formula & functional & remark & result \\
\hline
Pm-3m YAg(100) on Fm-3m LaS(100) & r2SCAN+rVV10 & - & separation work 1.35 J/m2; shortest interatomic distance across the interface 2.73 angstrom; junction contact potential 1.19 eV \\
bilayer ZrTe3 & r2SCAN+rVV10 & this method failed a lab check: work of separation & interfacial work of separation 0.376 J/m2 \\
cubic Cu(111)/cubic CdSe(110) junction, fit 2 & r2SCAN+rVV10 & this method failed a lab check: work of separation & separation work 1.16 J/m2 \\
hexagonal Zr(10-10)/monoclinic TaS₃(10-1) junction & r2SCAN+rVV10 & - & separation work 4.24 J/m2; shortest interatomic distance across the interface 2.50 angstrom; junction contact potential -1.06 eV \\
hexagonal YGa₂(10-11)/hexagonal Zr(0001) junction & r2SCAN+rVV10 & - & separation work 2.85 J/m2; shortest interatomic distance across the interface 2.80 angstrom; junction contact potential -0.26 eV \\
R-3m RbHoSe2(0001) on I-42d CuInSe2(110) & r2SCAN+rVV10 & - & separation work 0.322 J/m2; shortest interatomic distance across the interface 3.35 angstrom; interface dipole -2.98 eV \\
cubic CdTe(110)/orthorhombic La₂TiO₅(001) junction & r2SCAN+rVV10 & - & separation work 0.45 J/m2; shortest interatomic distance across the interface 2.14 angstrom; interface dipole 0.71 eV \\
cubic CoSi(110)/tetragonal Cu₂ZnGeS₄(110) junction & r2SCAN+rVV10 & this method failed a lab check: work of separation & separation work 1.15 J/m2 \\
P63/mcm Hf5Ge3(10-10) on Im-3m W(110) & r2SCAN+rVV10 & - & separation work 5.12 J/m2; shortest interatomic distance across the interface 2.51 angstrom; junction contact potential -0.53 eV \\
cubic Au(111)/orthorhombic NdRhO₃(100) junction & r2SCAN+rVV10 & this method failed a lab check: work of separation & separation work 1.30 J/m2 \\
tetragonal Mo₅Si₃(100)/tetragonal YB₄(001) junction & r2SCAN+rVV10 & - & separation work 3.92 J/m2; shortest interatomic distance across the interface 2.06 angstrom; junction contact potential -0.34 eV \\
P63/mmc Ti2AlN(0001) on Fm-3m ScAs(100) & r2SCAN+rVV10 & - & separation work 2.95 J/m2; shortest interatomic distance across the interface 2.52 angstrom; junction contact potential 0.540 eV \\
cubic FeNi₃(100)/cubic KNiF₃(100) junction & r2SCAN+rVV10 & this method failed a lab check: work of separation & separation work 1.48 J/m2 \\
monoclinic TaAs₂(20-1)/orthorhombic Sr₃SiO(100) junction & r2SCAN+rVV10 & this method failed a lab check: work of separation & separation work 1.38 J/m2 \\
tetragonal TaO₂(110)/tetragonal Ti₂N(210) junction & r2SCAN+rVV10 & - & separation work 2.73 J/m2; shortest interatomic distance across the interface 1.92 angstrom; junction contact potential -0.583 eV \\
hexagonal Ru(10-10)/cubic ZnTe(110) junction & r2SCAN+rVV10 & this method failed a lab check: work of separation & separation work 1.95 J/m2 \\
rutile-structured IrO₂(101)/Pd(111) interface & r2SCAN+rVV10 & - & ideal work of separation (W_sep) 2.33 J/m2; work of adhesion W_ad (at most 2γ_metal) 2.33 J/m2; equilibrium contact angle 76 degrees; interface distance d_int 1.72 angstrom \\
cubic Au(111)/rhombohedral BiI₃(0001) junction & r2SCAN+rVV10 & this method failed a lab check: work of separation & separation work 0.433 J/m2 \\
TiSi₂(111) (Fddd)/monoclinic In₆S₇(001) junction & r2SCAN+rVV10 & this method failed a lab check: work of separation & separation work 0.873 J/m2 \\
rutile-structured SnO₂(101)/Mo(110) interface & r2SCAN+rVV10 & the interface didn't stay intact; this method failed a lab check: a work of adhesion's change between two substrates & ideal work of separation (W_sep) 3.78 J/m2; work of adhesion W_ad (at most 2γ_metal) 3.78 J/m2; equilibrium contact angle 83 degrees \\
tetragonal BiOF(001)/tetragonal BaTiO₃(100) junction & r2SCAN+rVV10 & - & separation work 0.70 J/m2; shortest interatomic distance across the interface 2.18 angstrom; interface dipole -1.01 eV \\
rock salt-structured BaO(001)/Pd(111) interface & r2SCAN+rVV10 & this method failed a lab check: a work of adhesion's change between two substrates & ideal work of separation (W_sep) 1.13 J/m2; work of adhesion W_ad (at most 2γ_metal) 1.13 J/m2; equilibrium contact angle 114 degrees \\
orthorhombic OsP₂(101)/cubic CsCl(110) junction, fit 3 & r2SCAN+rVV10 & - & separation work 0.438 J/m2; shortest interatomic distance across the interface 2.58 angstrom; interface dipole 1.77 eV \\
monoclinic NbAs₂(20-1)/orthorhombic PtSi(101) junction & r2SCAN+rVV10 & - & separation work 2.09 J/m2; shortest interatomic distance across the interface 2.34 angstrom; junction contact potential -0.0860 eV \\
orthorhombic CrB₄(001)/rhombohedral Sb₂Te₃(0001) junction & r2SCAN+rVV10 & this method failed a lab check: work of separation & separation work 0.90 J/m2 \\
MnP-structured NiGe(111)/Al₃Sc(111) interface & r2SCAN+rVV10 & this method failed its lab check & ideal work of separation (W_sep) 2.42 J/m2; work of adhesion W_ad (at most 2γ_metal) 2.42 J/m2; equilibrium contact angle 52 degrees \\
Im-3m Mo(110) on P21/c Ca3WO6(010) & r2SCAN+rVV10 & this method failed a lab check: work of separation & separation work 2.08 J/m2 \\
hexagonal Re(0001)/hexagonal SrPd₅(0001) junction, fit 2 & r2SCAN+rVV10 & - & separation work 4.41 J/m2; shortest interatomic distance across the interface 2.69 angstrom; junction contact potential 0.125 eV \\
hexagonal Ru(10-10)/orthorhombic Bi₂TeO₅(100) junction & r2SCAN+rVV10 & this method failed a lab check: work of separation & separation work 1.34 J/m2 \\
cubic Co₂MnAl(111)/trigonal HfTe₂(0001) junction & r2SCAN+rVV10 & - & separation work 2.06 J/m2; shortest interatomic distance across the interface 2.53 angstrom; junction contact potential -0.64 eV \\
hexagonal Nb₃Te₄(10-10)/tetragonal WO₃(001) junction & r2SCAN+rVV10 & this method failed a lab check: work of separation & separation work 0.949 J/m2 \\
tetragonal InGaAs₂(100) [zincblende (110)]/tetragonal CsAuCl₃(112) junction & r2SCAN+rVV10 & - & separation work 0.848 J/m2; shortest interatomic distance across the interface 2.24 angstrom; interface dipole -0.359 eV \\